{"formula": "GeIr₆Li₆SnZn₂", "sg": "Fmm2, #42", "xc": "DFT (PBE)", "unit-cell volume (64 atoms) [Å³]": 906.3}
{"formula": "AsBaCaCl", "sg": "R3m, #160", "xc": "r²SCAN+rVV10", "unit cell volume (hexagonal axes) [Å³]": 372.1, "number of atoms in the cell": 12, "volume per atom [Å³]": 31.01}
{"formula": "BaMgAsF", "sg": "P4/nmm", "xc": "MS-PBEl", "cell volume V [Å³]": 190.9, "number of atoms in the cell": 8, "volume per atom [Å³]": 23.86}
{"formula": "TlMnCl3", "sg": "Pnma", "xc": "r2SCAN meta-GGA", "unit cell volume (Z = 4) [Å³]": 499.0}
{"formula": "AlFeLa₂O₆", "sg": "P4/mmm, #123", "xc": "PET-OMat-S (machine-learned potential)", "unit cell volume (Z = 1) [Å³]": 113.2}
{"formula": "AlPdGa", "sg": "P-6m2", "xc": "PET-OMat-S (machine-learned potential)", "cell volume V [Å³]": 47.73, "number of atoms in the cell": 3}
{"formula": "CdPbS₄Tl₂", "sg": "P4₂/mcm, #132", "xc": "r2SCAN meta-GGA", "unit cell volume [Å³]": 405.4, "number of atoms in the cell": 16}
{"formula": "Hf5Al3C", "sg": "P63/mcm", "xc": "r2SCAN meta-GGA", "volume of the conventional unit cell [Å³]": 324.4, "number of formula units Z": 2, "volume per atom [Å³]": 18.02}
{"formula": "Ag₃Sb₄Tm₃", "sg": "I4̄3d, #220", "xc": "r²SCAN+rVV10", "unit cell volume [Å³]": 936.0, "number of formula units Z": 4}
{"formula": "Br₆Cs₂CuLa", "sg": "Fm3̄m, #225", "xc": "r2SCAN meta-GGA", "unit cell volume [Å³]": 1408, "number of atoms in the cell": 40}
{"formula": "BBaLiO₃", "sg": "P2₁3, #198", "xc": "r2SCAN meta-GGA", "unit cell volume [Å³]": 318.2, "number of formula units Z": 4}
{"formula": "L12 Rh₃Ta", "xc": "DFT-LDA", "unit cell volume (4 atoms) [Å³]": 55.94, "volume per atom [Å³]": 13.99}
{"formula": "PbSeTeZn", "sg": "R3m, #160", "xc": "AM05", "cell volume V (hexagonal axes) [Å³]": 312.3, "number of formula units Z": 3}
{"formula": "BaCrLa₂N₄", "sg": "Cmcm, #63", "xc": "r2SCAN meta-GGA", "volume of the unit cell (Z = 4) [Å³]": 563.8}
{"formula": "GaNiS₄Sb", "sg": "P3m1, #156", "xc": "r²SCAN+rVV10", "cell volume V [Å³]": 141.6, "number of atoms in the cell": 7}
{"formula": "MoNTi", "sg": "R3m, #160", "xc": "DFT-LDA", "volume of the unit cell (hexagonal axes) [Å³]": 105.8, "number of atoms in the cell": 9}
{"formula": "BrNaO₃", "sg": "P2₁3, #198", "xc": "optB88-vdW", "conventional cell volume (Z = 4) [Å³]": 298.0}
{"formula": "Ca₅Sn", "sg": "Cmmm, #65", "xc": "r2SCAN meta-GGA", "unit cell volume (12 atoms) [Å³]": 418.8}
{"formula": "O₆Sn₂Th", "sg": "C2/m, #12", "xc": "r2SCAN meta-GGA", "volume of the unit cell (Z = 2) [Å³]": 260.6}
{"formula": "PtNi2CuRu4", "sg": "P4mm", "xc": "SevenNet-l3i5 (machine-learned potential)", "volume of the unit cell (Z = 1) [Å³]": 105.5}
{"formula": "K₂₇Li₄NaSi₃₂", "sg": "R3, #146", "xc": "r2SCAN meta-GGA", "unit cell volume (hexagonal axes, Z = 3) [Å³]": 5860, "volume per atom [Å³]": 30.52}
{"formula": "LiNO₃", "sg": "R3m, #160", "xc": "PBE+D3", "cell volume (hexagonal axes, Z = 3) [Å³]": 161.8}
{"formula": "Mo₂WZr", "sg": "Fm3̄m, #225", "xc": "DFT (PBEsol)", "unit cell volume (Z = 4) [Å³]": 263.4}
{"formula": "Ru₅Ti₆V", "sg": "Immm, #71", "xc": "r2SCAN meta-GGA", "unit cell volume (24 atoms) [Å³]": 350.6}